First-principles data

Crystal; Symmetry; System; Functional; Remark; Result; measured
trigonal barium disilicide; P-3m1, trigonal; biaxially strained by -1.5% in the (0001) plane; HSEsol; -; computed VBM–CBM gap 0.00 eV; "unstrained BaSi2 (orthorhombic, BaSi2 type, Pnma): band gap = 1.3 eV (300 K, indirect; one of two listed values)"
ScCuOS; P4/nmm; (101) surface, 6.6 Å film; DFT-LDA; -; surface formation energy 0.69 J m⁻²; -
SrTe3O8; P4_2/m, tetragonal; carbon replacing oxygen, Wyckoff position 8k (0.19, 0.59, 0.19); r²SCAN with HSE06 band edges; further charges may be stable; "transition level (3+/4+) above E_v 0.74 eV; transition level (3+/4+) below E_c 2.98 eV; triple donor level (2+/3+) above E_v 1.02 eV; triple donor level (2+/3+) below E_c 2.70 eV; double donor level (+/2+) above E_v 2.20 eV; double donor level (+/2+) below E_c 1.52 eV"; -
AgPbScF6; P-31c, trigonal; -; r²SCAN shifted to the HSE06 gap; -; "ordinary refractive index at 589 nm 1.63; refractive index n in the crystallographic c direction at λ = 589 nm 1.61"; -
Sc2Pt4AlSi3; P-4m2; -; DFT (r2SCAN); -; "⟨V_Bader⟩(Sc) 11.4 Å^3; ⟨V_Bader⟩(Pt) 24.8 Å^3; ⟨V_Bader⟩(Al) 5.4 Å^3; ⟨V_Bader⟩(Si) 12.1 Å^3"; -
Zr3Rh2Ga4; P-6, hexagonal; -; DFT (r2SCAN); -; "shear modulus μ 52.7 GPa; tensile modulus 141 GPa; Poisson coefficient 0.34; calculated density 8.14 g/cc; K 146 GPa; elastic anisotropy index Aᵁ 2.2"; -
Sc5PtAu2; Pbam, orthorhombic; -; DFT (r2SCAN); -; ρλ along the worst axis 55.2 ×10⁻¹⁶ Ω m²; -
β-gallium oxide; C2/m, monoclinic; nitrogen–titanium complex (N_O–Ti_Ga); PBE0; "N_O–Ti_Ga(+5) may not be converged; the host may rearrange around N_O–Ti_Ga(+5)"; pair binding energy (positive means attraction) for (N_O–Ti_Ga)^••••• formed from N_O^•••• + Ti_Ga^• -1.97 eV; -
CaZn3O4; P1; P1 order with 42% unlike pairs; SevenNet-l3i5 (machine-learned potential); -; cell volume per atom 13.7 Å³/atom; -
La2MgCrO6; C2/m, monoclinic; -; r²SCAN+U; -; "⟨V_Bader⟩(La) 17.4 Å^3; ⟨V_Bader⟩(Mg) 4.3 Å^3; ⟨V_Bader⟩(Cr) 6.5 Å^3; ⟨V_Bader⟩(O) 12.0 Å^3"; -
La2Au4ZnSn; P-3m1; -; DFT (r2SCAN); -; formation energy per atom -0.73 eV/atom; -
Y3Sc2S7; Cm; -; DFT (r2SCAN); -; "elastic stiffness C44 34.5 GPa; elastic stiffness C55 43.4 GPa; elastic stiffness C66 62.1 GPa; elastic stiffness C15 -8.1 GPa; elastic stiffness C25 -2.2 GPa; elastic stiffness C35 -1.9 GPa"; -
NiAgCu2; P2/m, monoclinic; biaxially strained by +1% in the (100) plane; HSE12s; -; "N(E) within ~0.2 eV of E_F 0.273 states/eV per atom; Fermi-surface average of v_F 9.443 10⁵ m/s"; -
CuV2Se4; C2/m, monoclinic; -; DFT (r2SCAN); -; N(E) within ~0.2 eV of E_F 0.660 states/eV per atom; -
ordered Cd0.5Zn0.5S; R3m, rhombohedral; -; hybrid DFT (HSE06); -; computed VBM–CBM gap 2.43 eV; -
C8H13NO3S; P2_1, monoclinic; -; r²SCAN+rVV10 shifted to the HSE06 gap; -; "direct absorption onset at α = 1 μm⁻¹ 5.27 eV; computed E_onset − E_g 0.05 eV; direct absorption onset at α = 10 μm⁻¹ 5.65 eV; absorption coefficient at 589 nm from direct transitions 0.00 per μm; maximum theoretical PV efficiency for a 0.5-micrometer-thick absorber (direct absorption only) 0.0 %"; -
Cu2Si; Cm, monoclinic; -; DFT (r2SCAN); -; cell volume per atom 12.1 Å³/atom; -
Cu3V2F12·12H2O; P-1; -; r²SCAN+U; -; "convex hull distance ΔE_hull 0.0 meV atom⁻¹; calculated density 2.70 g/cc"; -
Sn2ZnO3; Pmmn, orthorhombic; sheet, 2 ML; r²SCAN+D3(BJ); -; cleavage energy 0.38 J m⁻²; -
CsCoO2; Fdd2, orthorhombic; -; r²SCAN+U; -; formation energy per atom -1.38 eV/atom; -
brannerite-type MnV2O6; C2/m; -; DFT (r2SCAN); -; highest spin moment of any atom 4.138 Bohr magnetons; -
MgInTe2; R-3m; -; r²SCAN+rVV10; -; ρλ along the worst axis 26.9 ×10⁻¹⁶ Ω m²; -
NiRh18Zn10B8; P4/mbm, tetragonal; -; DFT (r2SCAN); -; "N_3d(E_F) of Ni in states/(eV·Ni atom) 0.94; N_4d(E_F) of Rh in states/(eV·Rh atom) 0.39; N_3d(E_F) of Zn in states/(eV·Zn atom) 0.008; N_2p(E_F) of B in states/(eV·B atom) 0.10"; -
GaAs/In0.625Al0.375As0.25P0.75 heterojunction on GaAs(001); -; -; HSE06 + spin-orbit coupling; -; "conduction band offset (In0.625Al0.375As0.25P0.75 relative to GaAs) 0.248 eV; valence band offset (GaAs relative to In0.625Al0.375As0.25P0.75) 0.419 eV; computed bandgap of GaAs 1.304 eV; computed bandgap of In0.625Al0.375As0.25P0.75 1.971 eV"; -
Sr2GaTaO6; I4/m; O vacancy, site 4e at 0 0 0.25; hybrid DFT (HSE06); further charges may be stable; "transition level (0/2+) above E_v 3.52 eV; transition level (0/2+) below E_c 2.15 eV; acceptor ionization energy (-/0) 4.82 eV; acceptor level (-/0) below E_c 0.85 eV; double acceptor level (2-/-) above E_v 5.08 eV; double acceptor level (2-/-) below E_c 0.59 eV"; -
DyAgPb; P63mc; -; DFT (r2SCAN); metallic, and in good metals electrons carry most of the heat; "ratio of bulk modulus to shear modulus 1.87; speed of sound (longitudinal) 3.39 km/s; transverse sound velocity 1.89 km/s; v_m 2.11 km/s; Debye temperature 216 K; minimum lattice contribution to the thermal conductivity 0.47 W/mK"; -
CsNO2 (cesium nitrite); P3_121, trigonal; potassium replacing cesium, at the chemical potentials of the host's decomposition phases; r²SCAN with HSE06 band edges; -; formation energy (E_F = E_g/2) 0.37 eV; -
TlCdCl3 (thallium cadmium chloride); Pnma, orthorhombic; holes; r²SCAN + spin-orbit coupling; -; "(PF/τ)_max (300 K) 8.2 ×10¹⁰ W/(m K² s); (PF/τ)_max (600 K) 16 ×10¹⁰ W/(m K² s); (PF/τ)_max (900 K) 21 ×10¹⁰ W/(m K² s)"; -
AgAlS2 (silver aluminum sulfide); Pna2_1, orthorhombic; -; r²SCAN shifted to the HSE06 gap; -; "long-wavelength index of refraction 2.26; optical permittivity ε_opt 5.11; optical constant n at 589 nm 2.35; birefringence in the long-wavelength limit 0.040; birefringence Δn at 589 nm 0.047; reciprocal dispersive power 19"; AgAlS2 (chalcopyrite, I-42d): refractive index = 2.3
film of cubic HoTl(111) on monoclinic La2Si2O7(001); -; -; r²SCAN+rVV10; -; "minimum distance across the interface d_min 2.27 angstrom; interface dipole potential step ΔV 1.19 eV"; -
LiBSe2; I-42d; -; r²SCAN+D3(BJ); -; computed minimum direct band gap 2.343 eV; -
Cu2RuO5; C2/m, monoclinic; -; DFT (r2SCAN); "has imaginary modes; without LO-TO splitting"; maximum zone-center phonon frequency (no LO-TO splitting) 832 cm⁻¹; -